Simulation summary

r2SCAN meta-GGA gives GaPdHf (P-62c) an isochoric heat capacity (50 K) of 27.0 J/(mol K), an isochoric heat capacity (100 K) of 54.0 J/(mol K), an isochoric heat capacity (200 K) of 68.4 J/(mol K), an isochoric heat capacity (298 K) of 71.7 J/(mol K), an isochoric heat capacity (600 K) of 74.1 J/(mol K) and an isochoric heat capacity (1000 K) of 74.7 J/(mol K).